Computed values

Compound  Space group  Functional  Remark  Result
CdZn2S3  Cc, #9  r2SCAN shifted to the HSE06 gap  -  E_onset (direct absorption, α = 1/μm) 2.85 eV; calculated absorption onset relative to the band gap 0.03 eV; E_onset (direct absorption, α = 10/μm) 4.02 eV; α_dir(589 nm) 0.00 per μm; ideal solar cell efficiency for a 0.5 μm thick absorber with direct absorption only 6.3 %
Li2Ni(CO3)2  P2_1/c, #14  r2SCAN+U shifted to the HSE06 gap  -  E_onset (direct absorption, α = 1/μm) 6.00 eV; calculated absorption onset relative to the band gap 0.72 eV; E_onset (direct absorption, α = 10/μm) 6.12 eV; α_dir(589 nm) 0.00 per μm; ideal solar cell efficiency for a 0.5 μm thick absorber with direct absorption only 0.0 %
SiO2  C2221  r2SCAN shifted to the HSE06 gap  -  E_onset (direct absorption, α = 1/μm) 9.20 eV; calculated absorption onset relative to the band gap 1.71 eV; E_onset (direct absorption, α = 10/μm) 9.56 eV; α_dir(589 nm) 0.00 per μm; ideal solar cell efficiency for a 0.5 μm thick absorber with direct absorption only 0.0 %
C18H14N2O3S  P-1, #2  r2SCAN+rVV10 shifted to the HSE06 gap  -  E_onset (direct absorption, α = 1/μm) 3.13 eV; calculated absorption onset relative to the band gap 0.22 eV; E_onset (direct absorption, α = 10/μm) 3.16 eV; α_dir(589 nm) 0.00 per μm; ideal solar cell efficiency for a 0.5 μm thick absorber with direct absorption only 3.7 %
CaSiTeO6  P312, #149  r2SCAN shifted to the HSE06 gap  -  E_onset (direct absorption, α = 1/μm) 5.75 eV; calculated absorption onset relative to the band gap 0.28 eV; E_onset (direct absorption, α = 10/μm) 6.19 eV; α_dir(589 nm) 0.00 per μm; ideal solar cell efficiency for a 0.5 μm thick absorber with direct absorption only 0.0 %
SrIn2Si2O8  P2_1/c, #14  r2SCAN shifted to the HSE06 gap  -  E_onset (direct absorption, α = 1/μm) 5.35 eV; calculated absorption onset relative to the band gap 0.94 eV; E_onset (direct absorption, α = 10/μm) 5.88 eV; α_dir(589 nm) 0.00 per μm; ideal solar cell efficiency for a 0.5 μm thick absorber with direct absorption only 0.0 %
Pb(SCN)Cl  Pnma, #62  r2SCAN shifted to the HSE06 gap  -  E_onset (direct absorption, α = 1/μm) 4.21 eV; calculated absorption onset relative to the band gap 0.19 eV; E_onset (direct absorption, α = 10/μm) 4.45 eV; α_dir(589 nm) 0.00 per μm; ideal solar cell efficiency for a 0.5 μm thick absorber with direct absorption only 0.0 %
C8H11N5  P-1  r2SCAN+rVV10 shifted to the HSE06 gap  -  E_onset (direct absorption, α = 1/μm) 4.36 eV; calculated absorption onset relative to the band gap 0.01 eV; E_onset (direct absorption, α = 10/μm) 5.28 eV; α_dir(589 nm) 0.00 per μm; ideal solar cell efficiency for a 0.5 μm thick absorber with direct absorption only 0.0 %
RbSrUCl6  P-31c  r2SCAN+U shifted to the HSE06 gap  -  E_onset (direct absorption, α = 1/μm) 3.31 eV; calculated absorption onset relative to the band gap 0.01 eV; E_onset (direct absorption, α = 10/μm) 3.63 eV; α_dir(589 nm) 0.00 per μm; ideal solar cell efficiency for a 0.5 μm thick absorber with direct absorption only 1.7 %
Si3PH9  P2_1/c, #14  r2SCAN+rVV10 shifted to the HSE06 gap  -  E_onset (direct absorption, α = 1/μm) 5.21 eV; calculated absorption onset relative to the band gap 0.12 eV; E_onset (direct absorption, α = 10/μm) 5.33 eV; α_dir(589 nm) 0.00 per μm; ideal solar cell efficiency for a 0.5 μm thick absorber with direct absorption only 0.0 %
BaCu(CO3)F2  Pbcm, #57  r2SCAN shifted to the HSE06 gap  -  E_onset (direct absorption, α = 1/μm) 4.00 eV; calculated absorption onset relative to the band gap 0.01 eV; α_dir(589 nm) 0.00 per μm; ideal solar cell efficiency for a 0.5 μm thick absorber with direct absorption only 0.0 %
Gd2O2(CO3)  Cmcm, #63  r2SCAN shifted to the HSE06 gap  -  E_onset (direct absorption, α = 1/μm) 6.19 eV; calculated absorption onset relative to the band gap 0.35 eV; E_onset (direct absorption, α = 10/μm) 6.50 eV; α_dir(589 nm) 0.00 per μm; ideal solar cell efficiency for a 0.5 μm thick absorber with direct absorption only 0.0 %
RbK2InBr4  P2/m  r2SCAN+rVV10 shifted to the HSE06 gap  -  E_onset (direct absorption, α = 1/μm) 4.02 eV; calculated absorption onset relative to the band gap 0.08 eV; E_onset (direct absorption, α = 10/μm) 4.42 eV; α_dir(589 nm) 0.00 per μm; ideal solar cell efficiency for a 0.5 μm thick absorber with direct absorption only 0.0 %
CsTl2AcCl6  R3, #146  r2SCAN shifted to the HSE06 gap + SOC  -  E_onset (direct absorption, α = 1/μm) 4.90 eV; calculated absorption onset relative to the band gap 0.20 eV; E_onset (direct absorption, α = 10/μm) 4.90 eV; α_dir(589 nm) 0.00 per μm; ideal solar cell efficiency for a 0.5 μm thick absorber with direct absorption only 0.0 %
Tl3AsO4  P6_3, #173  r2SCAN shifted to the HSE06 gap  -  E_onset (direct absorption, α = 1/μm) 3.95 eV; calculated absorption onset relative to the band gap 0.57 eV; E_onset (direct absorption, α = 10/μm) 4.09 eV; α_dir(589 nm) 0.00 per μm; ideal solar cell efficiency for a 0.5 μm thick absorber with direct absorption only 0.1 %
Ti2VO6  P4_2/mnm, #136  r2SCAN+U shifted to the HSE06 gap  -  E_onset (direct absorption, α = 1/μm) 2.88 eV; calculated absorption onset relative to the band gap 0.09 eV; E_onset (direct absorption, α = 10/μm) 3.99 eV; α_dir(589 nm) 0.00 per μm; ideal solar cell efficiency for a 0.5 μm thick absorber with direct absorption only 4.9 %
Fr3NaBr4  Cmmm, #65  r2SCAN+rVV10 shifted to the HSE06 gap  -  E_onset (direct absorption, α = 1/μm) 4.76 eV; calculated absorption onset relative to the band gap 0.14 eV; E_onset (direct absorption, α = 10/μm) 5.75 eV; α_dir(589 nm) 0.00 per μm; ideal solar cell efficiency for a 0.5 μm thick absorber with direct absorption only 0.0 %
MgGaAlTeSe3  P1, #1  r2SCAN+rVV10 shifted to the HSE06 gap  -  E_onset (direct absorption, α = 1/μm) 3.03 eV; calculated absorption onset relative to the band gap 0.19 eV; E_onset (direct absorption, α = 10/μm) 3.42 eV; α_dir(589 nm) 0.00 per μm; ideal solar cell efficiency for a 0.5 μm thick absorber with direct absorption only 4.6 %
C10H20O3S2  P-1, #2  r2SCAN+rVV10 shifted to the HSE06 gap  -  E_onset (direct absorption, α = 1/μm) 5.78 eV; calculated absorption onset relative to the band gap 0.07 eV; E_onset (direct absorption, α = 10/μm) 6.59 eV; α_dir(589 nm) 0.00 per μm; ideal solar cell efficiency for a 0.5 μm thick absorber with direct absorption only 0.0 %
KYHg2F8  Pmmm, #47  r2SCAN shifted to the HSE06 gap  -  E_onset (direct absorption, α = 1/μm) 4.87 eV; calculated absorption onset relative to the band gap 0.74 eV; E_onset (direct absorption, α = 10/μm) 5.75 eV; α_dir(589 nm) 0.00 per μm; ideal solar cell efficiency for a 0.5 μm thick absorber with direct absorption only 0.0 %
C10H10ClCrNO3  P-1, #2  r2SCAN+rVV10 shifted to the HSE06 gap  -  E_onset (direct absorption, α = 1/μm) 3.30 eV; calculated absorption onset relative to the band gap 0.03 eV; E_onset (direct absorption, α = 10/μm) 3.83 eV; α_dir(589 nm) 0.00 per μm; ideal solar cell efficiency for a 0.5 μm thick absorber with direct absorption only 2.0 %
Ho(OH)2Cl  P2_1/m, #11  r2SCAN+rVV10 shifted to the HSE06 gap  4f levels left out  E_onset (direct absorption, α = 1/μm) 7.04 eV; calculated absorption onset relative to the band gap 0.81 eV; E_onset (direct absorption, α = 10/μm) 7.36 eV; α_dir(589 nm) 0.00 per μm; ideal solar cell efficiency for a 0.5 μm thick absorber with direct absorption only 0.0 %
AgMgIrF6  P-31c, #163  r2SCAN shifted to the HSE06 gap  -  E_onset (direct absorption, α = 1/μm) 4.33 eV; calculated absorption onset relative to the band gap 0.28 eV; E_onset (direct absorption, α = 10/μm) 4.62 eV; α_dir(589 nm) 0.00 per μm; ideal solar cell efficiency for a 0.5 μm thick absorber with direct absorption only 0.0 %
CsBaSbF6  P3, #143  r2SCAN shifted to the HSE06 gap  -  E_onset (direct absorption, α = 1/μm) 6.57 eV; calculated absorption onset relative to the band gap 0.22 eV; E_onset (direct absorption, α = 10/μm) 6.57 eV; α_dir(589 nm) 0.00 per μm; ideal solar cell efficiency for a 0.5 μm thick absorber with direct absorption only 0.0 %
Bi2GaAlO6  P2_1/c, #14  r2SCAN shifted to the HSE06 gap + SOC  -  E_onset (direct absorption, α = 1/μm) 3.37 eV; calculated absorption onset relative to the band gap 0.27 eV; E_onset (direct absorption, α = 10/μm) 3.54 eV; α_dir(589 nm) 0.00 per μm; ideal solar cell efficiency for a 0.5 μm thick absorber with direct absorption only 1.7 %
Rb3KAu6S5  P31m, #157  r2SCAN+rVV10 shifted to the HSE06 gap  -  E_onset (direct absorption, α = 1/μm) 3.21 eV; calculated absorption onset relative to the band gap 0.28 eV; E_onset (direct absorption, α = 10/μm) 3.83 eV; α_dir(589 nm) 0.00 per μm; ideal solar cell efficiency for a 0.5 μm thick absorber with direct absorption only 2.9 %
Ag2HfF6  C2/c, #15  r2SCAN shifted to the HSE06 gap  -  E_onset (direct absorption, α = 1/μm) 4.97 eV; calculated absorption onset relative to the band gap 0.81 eV; E_onset (direct absorption, α = 10/μm) 6.90 eV; α_dir(589 nm) 0.00 per μm; ideal solar cell efficiency for a 0.5 μm thick absorber with direct absorption only 0.0 %
Na5CuO2Te  P4/mmm  r2SCAN shifted to the HSE06 gap  -  E_onset (direct absorption, α = 1/μm) 3.04 eV; calculated absorption onset relative to the band gap 0.37 eV; E_onset (direct absorption, α = 10/μm) 4.18 eV; α_dir(589 nm) 0.00 per μm; ideal solar cell efficiency for a 0.5 μm thick absorber with direct absorption only 3.6 %
chalcopyrite-type CuPN2  -  r2SCAN shifted to the HSE06 gap  -  E_onset (direct absorption, α = 1/μm) 3.84 eV; calculated absorption onset relative to the band gap 0.55 eV; E_onset (direct absorption, α = 10/μm) 4.61 eV; α_dir(589 nm) 0.00 per μm; ideal solar cell efficiency for a 0.5 μm thick absorber with direct absorption only 0.2 %
CsAgHBr3  C2/m, #12  r2SCAN+rVV10 shifted to the HSE06 gap  -  E_onset (direct absorption, α = 1/μm) 3.75 eV; calculated absorption onset relative to the band gap 0.16 eV; E_onset (direct absorption, α = 10/μm) 4.44 eV; α_dir(589 nm) 0.00 per μm; ideal solar cell efficiency for a 0.5 μm thick absorber with direct absorption only 0.4 %
RbEuO2  R-3m  r2SCAN shifted to the HSE06 gap  -  E_onset (direct absorption, α = 1/μm) 3.63 eV; calculated absorption onset relative to the band gap 0.45 eV; E_onset (direct absorption, α = 10/μm) 3.87 eV; α_dir(589 nm) 0.00 per μm; ideal solar cell efficiency for a 0.5 μm thick absorber with direct absorption only 0.6 %
C14H15NO2S  P-1  r2SCAN+rVV10 shifted to the HSE06 gap  -  E_onset (direct absorption, α = 1/μm) 5.14 eV; calculated absorption onset relative to the band gap 0.04 eV; E_onset (direct absorption, α = 10/μm) 5.15 eV; α_dir(589 nm) 0.00 per μm; ideal solar cell efficiency for a 0.5 μm thick absorber with direct absorption only 0.0 %